r2SCAN+rVV10 predicts that C20H14CuO10 (P-1, No. 2) has a site-projected magnetic moment of Cu of 0.72 μ_B.
r2SCAN+U predicts that VCaF6 (C2/m, No. 12) has a site-projected magnetic moment of V of 0.79 μ_B.
r2SCAN+rVV10 predicts that Nb3FeSe10 (Pm, No. 6) has a site-projected magnetic moment of Fe of 2.84 μ_B.
r²SCAN gives SrEuO4B (Pnma, No. 62) a site-projected magnetic moment of Eu of 5.95 μ_B.
r2SCAN+rVV10 gives GaMnCu2Te4 (I-42m, No. 121) a site-projected magnetic moment of Cu of -0.11 μ_B, a site-projected magnetic moment of Mn of 4.19 μ_B and a site-projected magnetic moment of Te of -0.06 μ_B.
r²SCAN gives ZrMnSn (P63/mmc) a site-projected magnetic moment of Zr of -0.26 μ_B and a site-projected magnetic moment of Mn of 3.74 μ_B.
r²SCAN gives In2PtCo2Sc5 (P4/mbm, No. 127) a site-projected magnetic moment of Co of 0.77 μ_B.
r²SCAN gives Co6Zr3Ge2 (Im-3m, No. 229) a site-projected magnetic moment of Zr of -0.15 μ_B, a site-projected magnetic moment of Co of 1.62 μ_B and a site-projected magnetic moment of Ge of 0.03 μ_B.